DFT results

AuTe2Cl [Cmcm]
functional: r²SCAN with spin–orbit coupling
remark: The undoped crystal's own electrons and holes change the coefficient by 10 μV/K or more up to 10²⁰ per cm³ at 300 K, up to 10²⁰ at 600 K and up to 10²⁰ at 900 K, and the second set's often at heavier doping and lower temperature too. Those values, of which some even have their sign reversed, hang on the overlap, and on giving electrons and holes the same relaxation time. r2SCAN can close a real gap. HSE06 gives these bands no gap
thermopower S (undoped, a direction, 300 K): 18 μV/K
thermopower S (undoped, a direction, 600 K): 26 μV/K
thermopower S (undoped, a direction, 900 K): 23 μV/K
undoped thermopower at room temperature with ∇T along b: -114 μV/K
undoped thermopower at 600 K with ∇T along b: -172 μV/K
undoped thermopower at 900 K with ∇T along b: -198 μV/K

CdGa4As4Se [R3m]
functional: HSE06 with spin–orbit coupling
thermopower S (undoped, a direction, 600 K): -628 μV/K
thermopower S (undoped, a direction, 900 K): -443 μV/K
Seebeck coefficient Sc of the undoped material at 600 K: -862 μV/K
Seebeck coefficient Sc of the undoped material at 900 K: -560 μV/K

BaLa2ZnS5 [I4/mcm]
functional: r²SCAN with spin–orbit coupling
thermopower S (undoped, a direction, 900 K): -411 μV/K
Seebeck coefficient Sc of the undoped material at 900 K: 348 μV/K

Ag2Ti4O9 [C2/m]
functional: r²SCAN with spin–orbit coupling
Seebeck coefficient S of the undoped material at 900 K: 135 μV/K

Pb2AuI7 [P-1]
functional: HSE06 with spin–orbit coupling
Seebeck coefficient S of the undoped material at 600 K: -408 μV/K
Seebeck coefficient S of the undoped material at 900 K: -299 μV/K

disilver dimolybdate (Ag2Mo2O7) [P-1]
functional: r²SCAN with spin–orbit coupling
Seebeck coefficient S of the undoped material in its most conductive direction at 900 K: -399 μV/K
undoped Seebeck coefficient along the second-best conducting direction at 900 K: -318 μV/K
zero-doping Seebeck coefficient at 900 K in the third most conductive principal direction: -159 μV/K

Pt2SeS [P-4m2]
functional: r²SCAN with spin–orbit coupling
remark: The undoped crystal's own electrons and holes change the coefficient by 10 μV/K or more up to 10¹⁹ per cm³ at 600 K and up to 10²⁰ at 900 K, and the second set's often at heavier doping and lower temperature too. Those values hang on the gap, and on giving electrons and holes the same relaxation time. r2SCAN usually makes a gap too narrow. HSE06 gives these bands a gap of 1.38 eV
Seebeck coefficient S of the undoped material at room temperature: 90 μV/K
Seebeck coefficient S of the undoped material at 600 K: 26 μV/K
Seebeck coefficient S of the undoped material at 900 K: -4 μV/K

AuN2Te [P-1]
functional: r²SCAN with spin–orbit coupling
remark: The undoped crystal's own electrons and holes change the coefficient by 10 μV/K or more up to 10¹⁸ per cm³ at 600 K and up to 10¹⁹ at 900 K, and the second set's often at heavier doping and lower temperature too. Those values hang on the gap, and on giving electrons and holes the same relaxation time. r2SCAN usually makes a gap too narrow. HSE06 gives these bands a gap of 1.13 eV
Seebeck coefficient S of the undoped material at 600 K: -99 μV/K
Seebeck coefficient S of the undoped material at 900 K: -92 μV/K

kravtsovite (PdAg2S)
functional: HSE06 with spin–orbit coupling
thermopower S (undoped, a direction, 300 K): -9 μV/K
thermopower S (undoped, a direction, 600 K): -16 μV/K
thermopower S (undoped, a direction, 900 K): -23 μV/K
undoped thermopower at room temperature with ∇T along b: 2 μV/K
undoped thermopower at 600 K with ∇T along b: 0 μV/K
undoped thermopower at 900 K with ∇T along b: -4 μV/K

CrB-type vanadium monoboride
functional: r²SCAN with spin–orbit coupling
remark: The undoped crystal's own electrons and holes change the coefficient by 10 μV/K or more up to 10²¹ per cm³ at 300 K, up to 10²¹ at 600 K and up to 10²¹ at 900 K, and the second set's often at heavier doping and lower temperature too. Those values, of which some even have their sign reversed, hang on the overlap, and on giving electrons and holes the same relaxation time. r2SCAN can close a real gap. HSE06 gives these bands no gap
Seebeck coefficient Sc of the undoped material at room temperature: -15 μV/K
Seebeck coefficient Sc of the undoped material at 600 K: -25 μV/K
Seebeck coefficient Sc of the undoped material at 900 K: -29 μV/K

BaLaAgTe2S [Cmcm]
functional: HSE06 with spin–orbit coupling
Seebeck coefficient S of the undoped material at 900 K: -99 μV/K

CsAuTe [Pmma]
functional: HSE06 with spin–orbit coupling
thermopower S (undoped, a direction, 900 K): -647 μV/K
undoped thermopower at 900 K with ∇T along b: -122 μV/K
Seebeck coefficient Sc of the undoped material at 900 K: -716 μV/K

SrTeS2 [C2/c]
functional: HSE06 with spin–orbit coupling
Seebeck coefficient S of the undoped material at 900 K: -588 μV/K

β-Zr2N2S
functional: HSE06 with spin–orbit coupling
thermopower S (undoped, a direction, 900 K): -292 μV/K

Ca2PtO4 [Cmmm]
functional: r²SCAN with spin–orbit coupling
Seebeck coefficient S of the undoped material at 900 K: 74 μV/K

dibismuth triselenide (Bi2Se3) [P21/m]
functional: r²SCAN with spin–orbit coupling
remark: The undoped crystal's own electrons and holes change the coefficient by 10 μV/K or more up to 10¹⁹ per cm³ at 600 K and up to 10²⁰ at 900 K, and the second set's often at heavier doping and lower temperature too. Those values, of which some even have their sign reversed, hang on the gap, and on giving electrons and holes the same relaxation time. r2SCAN usually makes a gap too narrow. HSE06 gives these bands a gap of 0.62 eV
Seebeck coefficient S of the undoped material at room temperature: -487 μV/K
Seebeck coefficient S of the undoped material at 600 K: -235 μV/K
Seebeck coefficient S of the undoped material at 900 K: -144 μV/K